Calculated properties

Crystal; Space group; Theory; Cell volume (12 atoms) [Å³]; Volume per atom [Å³]
orthorhombic Li₂SiS₂Se; Imm2, no. 44; PET-OMAD-S (machine-learned potential); 241.4; 20.12